Within HSE06+SOC, free holes in ordered AgIn0.5Ga0.5Se2 (I-4) is found to have a S (300 K, doping 1e+18 cm⁻³) of 448 μV/K, a S (300 K, doping 1e+19 cm⁻³) of 262 μV/K, a S (300 K, doping 1e+20 cm⁻³) of 125 μV/K and a S (300 K, doping 1e+21 cm⁻³) of 50 μV/K.